Simulation summary

[PBE+D3(BJ)] Pd3Bi2AlCl2 (I-4m2): unit cell volume (Z = 2) = 348.5 Å³
[r2SCAN+U] TlCoTc2O8 (C2/m): volume of the conventional unit cell = 406.6 Å³, number of atoms in the cell = 24
[MACE-MPA-0 (machine-learned potential)] MnRh5Cu2 (I4/mmm): unit-cell volume = 217.3 Å³, number of formula units Z = 2, volume per atom = 13.58 Å³
[MACE-MPA-0 (machine-learned potential)] GaAlO3 (R32): unit cell volume (hexagonal axes) = 280.0 Å³, number of formula units Z = 6
[r2SCAN] zinc blende aluminum phosphide: cell volume V (Z = 4) = 163.9 Å³
[MACE-MPA-0 (machine-learned potential)] Mg2As2O7 (P-1): cell volume V = 272.6 Å³, number of formula units Z = 2, volume per atom = 12.39 Å³
[LDA] aluminum monotelluride (I4/mcm): unit-cell volume (Z = 8) = 422.3 Å³
[HSE12s] MnFeGa (I4mm) (remark: doubtful): conventional cell volume (Z = 2) = 91.87 Å³, volume per atom = 15.31 Å³
[r2SCAN+rVV10] Hg7Cd24AuTe32 (P-42m): unit cell volume (64 atoms) = 2205 Å³
[r2SCAN] bismuth orthosilicate (I-43d): volume of the unit cell = 1097 Å³, number of formula units Z = 4
[PBEsol] Mg3Sc4Cu (P4/mmm): cell volume V = 169.5 Å³, number of formula units Z = 1
[rVV10] Ta4MoTe10 (R3m): conventional cell volume (hexagonal axes, 45 atoms) = 1250 Å³
[PBEsol] MgZn3S4 (Pmm2): unit cell volume = 160.1 Å³, number of formula units Z = 1, volume per atom = 20.01 Å³
[r2SCAN] PdCu6Zn2 (Immm): volume of the conventional unit cell (18 atoms) = 221.6 Å³
[r2SCAN] Na6CaBi2Mg2HgO12 (P2): volume of the unit cell (Z = 1) = 300.5 Å³
[r2SCAN+U] Co2ClF5 (C2): conventional cell volume = 218.9 Å³, number of atoms in the cell = 16
[MACE-MPA-0 (machine-learned potential)] BaSr2ReO6 (I4/m): volume of the unit cell (20 atoms) = 323.8 Å³
[r2SCAN] LiLa2FeO6 (R-3): unit-cell volume (hexagonal axes, Z = 3) = 336.3 Å³
[r2SCAN] Ca3Ag4Sn7 (C2/m): volume of the unit cell (Z = 2) = 697.5 Å³, volume per atom = 24.91 Å³
[r2SCAN] cotunnite (lead chloride): unit-cell volume (12 atoms) = 320.6 Å³
[r2SCAN] L21 Ru2TiSn: volume of the conventional unit cell (16 atoms) = 244.3 Å³
[PET-OMat-S (machine-learned potential)] CuAl4 (R-3m): volume of the conventional unit cell (hexagonal axes, Z = 3) = 228.9 Å³
[r2SCAN] BaPt2B2 (I4/mmm): unit cell volume = 177.5 Å³, number of formula units Z = 2
[LDA] In2SbP (P-4m2): unit cell volume = 116.1 Å³, number of atoms in the cell = 4, volume per atom = 29.03 Å³